Calculated properties

With r2SCAN meta-GGA, we obtain for Ta2NbRu6Pt3 (C2/m) a conventional cell volume of 354.0 Å³ and a number of atoms in the cell of 24.

Calculations on FeAl2Se3S (P1) with r2SCAN meta-GGA yield a conventional cell volume of 165.5 Å³ and a number of formula units Z of 1.

Calculations on tetragonal Cu2HgCl4 (I-42m) with PET-OMAD-S (machine-learned potential) yield a conventional cell volume (Z = 2) of 326.3 Å³.

Calculations on monoclinic WTiO4 (P2/c) with GGA-PBEsol yield a conventional cell volume of 126.5 Å³, a number of formula units Z of 2 and a volume per atom of 10.54 Å³.

With r2SCAN+rVV10, we obtain for β-CsBiS2 a conventional cell volume (16 atoms) of 531.8 Å³.

With PET-MAD-S 1.6+D3(BJ) (machine-learned potential), we obtain for trigonal Zr2TiO6 (P-3m1) a conventional cell volume of 92.73 Å³ and a number of formula units Z of 1.

Calculations on orthorhombic Ga4NP2As (Pmm2) with GGA-PBEsol yield a conventional cell volume (Z = 1) of 145.3 Å³.

Calculations on Y2TaNbO8 (C2) with MACE-MPA-0 (machine-learned potential) yield a conventional cell volume (24 atoms) of 306.1 Å³.